Task: estimate the r²SCAN result for the SrNi2Ge(11-20) surface (No. 166) (8.2 Å film).
Answer: avg. NN distance rNN 2.491 Å, z_max − z_min of the slab's atomic positions 6.731 Å and minimum interatomic distance 2.321 Å